First-principles data

Crystal & Space group & Method & Result \\
\hline
SnSbSe2F & C2/m & HSE06+D3 & calculated lowest direct bandgap 1.11 eV; bandgap calculated with spin–orbit coupling (SOC) 1.05 eV; crystal density 6.02 g/cc; formation energy with respect to competing phases 38 meV/atom \\
BaCaCrF7 & No. 13 & hybrid DFT (HSE06) & calculated lowest direct bandgap 5.94 eV \\
Ba6Nb5S17 & No. 1 & hybrid DFT (HSE06) & calculated lowest direct bandgap 0.63 eV \\
Ge2MoN4 & No. 187 & r2SCANh & calculated lowest direct bandgap 2.05 eV; bandgap calculated with spin–orbit coupling (SOC) 1.26 eV; crystal density 6.13 g/cc; formation energy with respect to competing phases -46 meV/atom \\
LiScP2S6 & No. 163 & hybrid DFT (HSE06) & calculated lowest direct bandgap 3.18 eV; bandgap calculated with spin–orbit coupling (SOC) 3.05 eV \\
Ca3TeO6 & R3 & hybrid DFT (HSE06) & calculated lowest direct bandgap 5.56 eV; bandgap calculated with spin–orbit coupling (SOC) 5.26 eV; calculated min. direct gap (incl. SOC) 5.56 eV \\
cubic double perovskite Sr2ScTaO6 & - & hybrid DFT (HSE06) & calculated lowest direct bandgap 4.78 eV; bandgap calculated with spin–orbit coupling (SOC) 4.71 eV; calculated min. direct gap (incl. SOC) 4.71 eV \\
Cu2MgV2O8 & C2/m & DFT (r2SCAN) & calculated lowest direct bandgap 1.38 eV \\
Cu2ZnSnTe3Se & Cm & hybrid DFT (HSE06) & calculated lowest direct bandgap 0.54 eV \\
C7H10ClN & No. 29 & hybrid DFT (HSE06) & calculated lowest direct bandgap 5.28 eV; bandgap calculated with spin–orbit coupling (SOC) 5.16 eV \\
ordered GeSe0.25S0.75 & No. 2 & r2SCAN+rVV10 & calculated lowest direct bandgap 1.24 eV \\
Ag2AlBS4 & No. 82 & B3LYP & calculated lowest direct bandgap 3.59 eV; bandgap calculated with spin–orbit coupling (SOC) 3.38 eV; crystal density 4.05 g/cc; formation energy with respect to competing phases 84 meV/atom \\
cubic MgZrF6 & - & hybrid DFT (HSE06) & calculated lowest direct bandgap 9.15 eV \\
SrY3HfN5 & No. 11 & DFT (r2SCAN) & calculated lowest direct bandgap 0.56 eV \\
AuInGeS3 & No. 63 & hybrid DFT (HSE06) & calculated lowest direct bandgap 1.30 eV; bandgap calculated with spin–orbit coupling (SOC) 1.23 eV; calculated min. direct gap (incl. SOC) 1.26 eV \\
BNH & Cmcm & hybrid DFT (HSE06) & calculated lowest direct bandgap 5.46 eV \\